Simulation summary

r²SCAN shifted to the HSE06 gap + SOC run on Ba2CaPbSe4 (space group P2/m) finished: RI (long-wavelength limit) = 2.54, high-frequency dielectric constant ε∞ = 6.46, real part of the complex refractive index at 589 nm = 2.81, birefringence Δn at long wavelengths = 0.054, birefringence at 589 nm = 0.104, photon energy at which the direct absorption coefficient reaches 1 μm⁻¹ = 2.56 eV
r²SCAN run on SnP2O6 (space group C2221, No. 20) finished: calculated band gap = 4.3 eV
PET-MAD-S 1.6+D3(BJ) (machine-learned potential) run on GeAsSe (space group Pnna, No. 52), ε_[100] = +3%, uniaxial finished: strain-induced change in total energy = 3.566 meV/atom, uniaxial stress σ (positive in tension) = 1.535 GPa
r²SCAN run on Sc4CoRh3 (space group P4/mmm, No. 123) finished: calculated band gap = 0.0 eV
MACE-MPA-0 (machine-learned potential) run on In2Al3P3As2 (space group Imm2) finished: E_f = -0.4 eV per atom
WC run on Li2HgGeS2Te2 (space group Fmm2) (remark: doubtful: it includes the strain energy of another functional's geometry) finished: E_f = -0.5 eV per atom
r²SCAN run on EuIrGe3 (space group I4mm, No. 107) finished: N_5d(EF) of Eu in states/(eV·Eu atom) = 0.22, N_4f(EF) of Eu in states/(eV·Eu atom) = 0.88, N_5d(EF) of Ir in states/(eV·Ir atom) = 0.34, N_4s(EF) of Ge in states/(eV·Ge atom) = 0.044, N_4p(EF) of Ge in states/(eV·Ge atom) = 0.21
r²SCAN run on Sr3Cu2O4F2 (space group I4/mmm, No. 139) finished: calculated Eg^dir = 1.27 eV
HSE06 run on Li2Nb4O11 (space group C2/c, No. 15) finished: calculated Eg^dir = 4.37 eV, calculated band-gap energy (incl. SOC) = 4.11 eV
r²SCAN+rVV10 with HSE06 band edges run on As2Se2S (space group C2/m, No. 12), S_{i} (remark: further charges may be stable) finished: trap level Et − Ev (2-/0) = 0.97 eV, trap depth Ec − Et (2-/0) = 0.14 eV
HSE06 + SOC run on Ba2YGaS5 (space group P-1, No. 2), positive charge carriers (holes) finished: Seebeck coefficient at 300 K and a carrier concentration of 1e+18 cm⁻³ = 504 uV/K, Seebeck coefficient at 300 K and a carrier concentration of 1e+19 cm⁻³ = 309 uV/K, Seebeck coefficient at 300 K and a carrier concentration of 1e+20 cm⁻³ = 136 uV/K, Seebeck coefficient at 300 K and a carrier concentration of 1e+21 cm⁻³ = 44 uV/K
r²SCAN+rVV10 run on Hg3ZnS4 (space group P-43m) finished: vibrational free energy F_vib at T = 50 K = 28 meV/atom, vibrational free energy F_vib at T = 100 K = 21 meV/atom, vibrational free energy F_vib at T = 200 K = -6 meV/atom, vibrational free energy F_vib at T = 298 K = -43 meV/atom, vibrational free energy F_vib at T = 600 K = -200 meV/atom, vibrational free energy F_vib at T = 1000 K = -466 meV/atom
r²SCAN run on Al3PAs2 (space group I-4m2, No. 119) finished: density ρ = 3.288 g/cm3, mean distance to the closest neighbouring atom = 2.419 Å, unit-cell parameter a = 3.965 Å, c = 16.82 Å, average of the 4 shortest interatomic distances from the Al site = 2.428 Å
SOGGA11 run on V3CuN (space group Pm-3m, No. 221), at the lattice parameters of Co3CuN finished: lowest zone-centre optic mode frequency (negative when imaginary) = 233.3 1/cm
r²SCAN run on HfNiPd (space group I4mm, No. 107) finished: G = 36.6 GPa, modulus of elasticity = 102 GPa, negative ratio of transverse to axial strain = 0.40, density ρ = 12.4 g/cm3, bulk modulus = 170 GPa, AU = 12
r²SCAN+rVV10 run on film of Mo(110) on hexagonal MoS2(0001) (remark: this method failed a lab check: work of separation) finished: W_sep = 1.67 J/m^2
r²SCAN+rVV10 run on La2Al2I (space group P63/mmc, No. 194), (10-11) slab, outermost layer La, subsurface Al finished: γ_surf = 1.2 J/m^2
PBEsol run on VMnGa (space group I4mm, No. 107), ε_[001] = -1.5%, uniaxial finished: lowest zone-centre optic mode frequency (negative when imaginary) = 186.3 1/cm
r²SCAN run on Li3Sc2(PO4)3 (space group P21/c, No. 14) finished: energy separation between the two highest valence bands = 0.00 eV
r²SCAN run on Heusler Cu2TiIn (space group Fm-3m) finished: Re(ε) at 633 nm = 2.6, ε2 at 633 nm = 12
r²SCAN+rVV10 run on Rb2CuCl4 (space group Cmce, No. 64) finished: net spin moment = 0.1 μB/atom
r²SCAN run on ScFe2Si2 (space group Pbcm, No. 57) finished: largest local spin moment inside an integration sphere = 2.20 μB, energy by which the best altermagnetic configuration is favored over the best non-altermagnetic one = -191 meV per magnetic atom
r²SCAN run on La2Ir2In (space group C2/c, No. 15) finished: elastic constant C46 = -3.6 GPa
r²SCAN run on Zr2Se (space group P63/mmc, No. 194) finished: E_f = -1.0 eV per atom
r²SCAN with HSE06 band edges run on Hf2N2S (space group P-3m1), Fe on Hf's site, in the growth that favours it most (remark: further charges may be stable) finished: formation energy E_f of the defect with charge 0 for a Fermi level at the top of the valence band = 2.95 eV, formation energy E_f of the defect with charge -1 for a Fermi level at the top of the valence band = 3.24 eV, formation energy E_f of the defect with charge -2 for a Fermi level at the top of the valence band = 4.85 eV, formation energy E_f of the defect with charge -3 for a Fermi level at the top of the valence band = 7.19 eV
r²SCAN with HSE06 band edges run on HfO2 with a crystalline MoNbC2 overlayer, interfacial oxygen 4.5 nm⁻² (remark: a learned potential made the glass; doubtful) finished: EF − Ev at the interface = 3.728 eV
PBEsol run on Na3PO4 (space group I-42m, No. 121) finished: E_f = -2.2 eV per atom [observed: Na3PO4 (P-421c): formation enthalpy -460 kcal/mol, or -2.49 eV/atom (298 K)]
HSE06 run on CsCuOsBr6 (space group P312, No. 149) finished: calculated Eg^dir = 0.74 eV
r²SCAN shifted to the HSE06 gap run on Gd4Si2O7S3 (space group I41/amd, No. 141) finished: RI (long-wavelength limit) = 2.17, high-frequency dielectric constant ε∞ = 4.69, real part of the complex refractive index at 589 nm = 2.24, birefringence Δn at long wavelengths = 0.000, birefringence at 589 nm = 0.001, Abbe number = 23
HSE06 run on CsCdAuS2 (space group Cmme, No. 67), (111) slab, outermost layer a half-occupied layer of Au, subsurface Cs, from the bulk band edges finished: surface ionization potential (IP) = 4.7 eV
r²SCAN+rVV10 run on Ba3GdInS6 (space group R-3c) finished: mean vibrational wavenumber of the Ba sublattice = 88 1/cm, mean vibrational wavenumber of the Gd sublattice = 108 1/cm, mean vibrational wavenumber of the In sublattice = 126 1/cm, mean vibrational wavenumber of the S sublattice = 209 1/cm
r²SCAN run on CaYbNBr (space group R3m, No. 160) finished: hull distance = 32 meV/atom, E_coh = 4.21 eV per atom, density ρ = 6.41 g/cm3, DFT+SOC formation energy = -1.648 eV per atom